Calculated properties

* VW₂CN₂ in C2, No. 5: DFT-PBEsol unit cell volume 115.1 Å³, number of formula units Z 2
* HgSiSb₂ in P4/mmm, No. 123: DFT-PBEsol unit cell volume 93.70 Å³, number of atoms in the cell 4
* Ga₅BN₃P₃ in Cm, No. 8: DFT-PBEsol volume of the unit cell 341.7 Å³, number of atoms in the cell 24
* Ba₂HfO₄ in I4/mmm, No. 139: B3PW91 unit cell volume 232.8 Å³, number of formula units Z 2
* Nb₂MoSi₂ in P4/mbm, No. 127: DFT-r2SCAN volume of the unit cell 153.2 Å³, number of atoms in the cell 10
* TiGe in P63/mmc: HISS unit cell volume 70.39 Å³, number of atoms in the cell 4
* La₃CrO₆ in Cmc2₁, No. 36: PBE+U conventional cell volume 648.0 Å³, number of atoms in the cell 40
* CaRuNiSi₂ in I4̄m2, No. 119: DFT-HSE06 volume of the conventional unit cell 158.2 Å³, number of formula units Z 2
* rock-salt TiC in Fm3̄m, No. 225: DFT-PBE volume of the conventional unit cell (8 atoms) 81.42 Å³
* SrCaAgP in F4̄3m, No. 216: DFT-PBEsol unit-cell volume 384.9 Å³, number of formula units Z 4
* TaTiC in P3̄m1, No. 164: DFT-PBEsol unit cell volume 79.16 Å³, number of atoms in the cell 6
* Ru₂CoNi in Pmmm, No. 47: DFT-PBEsol cell volume V (Z = 1) 47.48 Å³, volume per atom 11.87 Å³
* MgCu₂S₂ in P3̄m1, No. 164: DFT-r2SCAN cell volume V 77.25 Å³, number of atoms in the cell 5
* Al₃P₂N in Cmc2₁, No. 36: DFT-PBEsol unit cell volume 391.8 Å³, number of formula units Z 4, volume per atom 16.33 Å³
* RbNd₂CuS₄ in Cmcm, No. 63: DFT-PBE cell volume (32 atoms) 819.5 Å³
* CoRu₇ in Fm3̄m, No. 225: DFT (LDA) cell volume (32 atoms) 409.4 Å³